| crystal | space group | theory | result |
|---|---|---|---|
| HgScAu | P-62m | HISS | volume of the conventional unit cell 180.6 Å³; number of atoms in the cell 9 |
| BaMgPF | P4/nmm, No. 129 | r2SCAN meta-GGA | volume of the conventional unit cell 177.6 Å³; number of formula units Z 2 |
| rhombohedral Bi | R-3m, No. 166 | MACE-MPA-0 (machine-learned potential) | volume of the conventional unit cell (hexagonal axes) 221.8 Å³; number of atoms in the cell 6 |
| Sr2HfTe4 | Pbam, No. 55 | r2SCAN meta-GGA | volume of the conventional unit cell 494.5 Å³; number of formula units Z 2 |
| LaZnGa | P-6m2 | SevenNet-0 (machine-learned potential) | volume of the conventional unit cell (3 atoms) 70.37 Å³ |
| CsSrBr3 | R-3 | DFT (PBEsol) | volume of the conventional unit cell (hexagonal axes) 1302 Å³; number of atoms in the cell 30 |
| NiCuIn | F-43m, No. 216 | MS2 | volume of the conventional unit cell (12 atoms) 191.3 Å³ |
| MgLu2O4 | Cmce, No. 64 | SevenNet-l3i5 (machine-learned potential) | volume of the conventional unit cell 339.6 Å³; number of formula units Z 4; volume per atom 12.13 Å³ |
| Li3Ta8Ir8Al3Sn5 | Pmm2, No. 25 | DFT (PBEsol) | volume of the conventional unit cell 463.9 Å³; number of atoms in the cell 27 |
| Ca3BiI3 | Pm-3m | HSE06 hybrid DFT | volume of the conventional unit cell 264.9 Å³; number of formula units Z 1 |
| AuAs2 | Pa-3 | r2SCAN meta-GGA | volume of the conventional unit cell 244.6 Å³; number of atoms in the cell 12; volume per atom 20.38 Å³ |
| LaNi4Ge | Cmmm, No. 65 | HSE06 hybrid DFT | volume of the conventional unit cell (Z = 2) 174.5 Å³; volume per atom 14.54 Å³ |
| Na2MgF4 | I4/mmm, No. 139 | PET-MAD-S 1.6 (machine-learned potential) | volume of the conventional unit cell 173.6 Å³; number of formula units Z 2 |
| Li4Fe3RuO8 | R-3m, No. 166 | r2SCAN+U | volume of the conventional unit cell (hexagonal axes) 438.2 Å³; number of formula units Z 3 |
| Mg3Zr2TiPd6 | Immm, No. 71 | EAM (force field) | volume of the conventional unit cell 430.0 Å³; number of formula units Z 2; volume per atom 17.92 Å³ |
| LiMnWCl6 | C2, No. 5 | r2SCAN+U | volume of the conventional unit cell (18 atoms) 423.4 Å³ |
| YAu3 | Pm-3m, No. 221 | r2SCAN meta-GGA | volume of the conventional unit cell 80.99 Å³; number of formula units Z 1 |
| Cu2AlGaO4 | P312, No. 149 | MACE-MPA-0 (machine-learned potential) | volume of the conventional unit cell 260.9 Å³; number of formula units Z 3; volume per atom 10.87 Å³ |
| CdZnO2 | I41/amd, No. 141 | r2SCAN meta-GGA | volume of the conventional unit cell 185.2 Å³; number of atoms in the cell 16 |
| CsTlUBr6 | P-31c, No. 163 | r2SCAN+U | volume of the conventional unit cell 831.8 Å³; number of formula units Z 2 |
| Ba4SbTe2I | I4/mmm, No. 139 | SevenNet-l3i5 (machine-learned potential) | volume of the conventional unit cell (Z = 2) 718.5 Å³ |
| RbAgBr2 | P-3m1, No. 164 | DFT (PBE) | volume of the conventional unit cell (4 atoms) 130.0 Å³; volume per atom 32.49 Å³ |
| Cu5O4 | P-1, No. 2 | r2SCAN+U | volume of the conventional unit cell 97.65 Å³; number of atoms in the cell 9 |
| ScTi4Zn5 | P4/mmm, No. 123 | r2SCAN meta-GGA | volume of the conventional unit cell (10 atoms) 159.7 Å³ |